Calculated properties

MoSTe (space group #164)
functional: DFT-LDA
cell volume V (Z = 2): 124.0 Å³

CrVO3 (space group R3c)
functional: GGA-PBEsol
remark: not the ground state
unit cell volume (hexagonal axes): 292.8 Å³
number of atoms in the cell: 30
volume per atom: 9.759 Å³